DFT results

HSE06 run on ZrCrCuS₄(011) slab [Imma, orthorhombic], top layer half a plane of Cr, then Cu, from the bulk band edges finished: surface IP = 5.22 eV
r2SCAN+D3(BJ) run on Mo₂Ta₃ [P4/mmm, tetragonal], V_Mo× (site 1 of 2), 40-atom cell, Ta-rich finished: E_f = 3.22 eV
r2SCAN with HSE06 band edges run on CdCu₂SiSe₂S₂ [C2, monoclinic], Sm_Cd, in the growth that favours it most finished: defect formation energy ΔHD,q (q = +1, EF = EV) = 0.48 eV, defect formation energy ΔHD,q (q = 0, EF = EV) = 2.32 eV, defect formation energy ΔHD,q (q = -1, EF = EV) = 4.37 eV
r²SCAN run on AgCu₄Mg₅ [P4/mmm, tetragonal] finished: optical dielectric constant (real part, 633 nm) = -20, imaginary part of the dielectric constant at a wavelength of 633 nm = 25
r2SCAN+U+rVV10 shifted to the HSE06 gap run on C₄H₁₂CoO₉ [Cc, monoclinic] finished: lowest photon energy with direct absorption coefficient α_dir ≥ 1 μm⁻¹ = 4.16 eV, theoretical absorption onset relative to the band gap = 0.09 eV, lowest photon energy with direct absorption coefficient α_dir ≥ 10 μm⁻¹ = 4.22 eV, direct contribution to the absorption coefficient at 589 nm = 0.00 per μm, ideal solar cell efficiency for a 0.5 μm thick absorber with direct absorption only = 0.0 %
r²SCAN run on Cu₆MnTa(111) slab [Fm-3m, cubic] finished: surface formation energy = 1.49 J m-2
r²SCAN run on Cs2AgAuH6 [I4/mmm] finished: 1s-projected electron count per H site in the occupied bands = 1.3, VBM-referenced center of mass of the occupied H 1s partial DOS = -2.72 eV
r²SCAN run on Ba2AgAl3Ge4 [P-4m2] finished: zz component of the Ba electric-field-gradient tensor in its principal axis system = -3.02 ×10²¹ V/m², EFG asymmetry parameter η at the Ba site = 0.67, magnitude of e²qQ/h at the Ba site = 17.3 MHz, highest Ba NQR frequency = 9.25 MHz, zz component of the Ag electric-field-gradient tensor in its principal axis system = -2.00 ×10²¹ V/m², EFG asymmetry parameter η at the Ag site = 0.00
HSE06 run on orthorhombic YF₃(101) slab [Pnma, orthorhombic], top layer F, then F, from the bulk band edges finished: surface EA = 0.60 eV
r²SCAN run on CsLiOsH6 [Cm] finished: Bader partial charge averaged over Cs sites = 0.82 e, Bader partial charge averaged over Li sites = 0.88 e, Bader partial charge averaged over Os sites = 0.51 e, Bader partial charge averaged over H sites = -0.37 e
r2SCAN+rVV10 run on trigonal AgScSe₂(10-12) on top of tetragonal CuBSe₂(110) finished: d_min (film–substrate) = 2.12 Å, interface dipole Δ = 0.07 eV
r²SCAN run on V₄Ta₂C₃As₃ [C2/c, monoclinic] finished: theoretical energy gap including spin-orbit interaction = 0.00 eV
r²SCAN run on Zn₃HgCdS₅ [R3m, rhombohedral] finished: a = 3.934 Å, c-axis length = 48.99 Å, mass per unit volume = 5.080 g/cm^3, avg. NN distance rNN = 2.373 Å
r²SCAN run on PtFe₇ [Im-3m, cubic] finished: PDOS(EF) of iron 3d orbitals per eV per atom of Fe = 0.28, PDOS(EF) of platinum 5d orbitals per eV per atom of Pt = 0.10
r2SCAN+rVV10 with HSE06 band edges run on Ag2SnTe2S [Cmc21], Ag vacancy, in the growth that favours it most finished: formation energy for EF in the middle of the band gap = 0.34 eV
r²SCAN run on GaIrCa [Pnma, orthorhombic] finished: N(EF) with SOC = 0.46 per eV per atom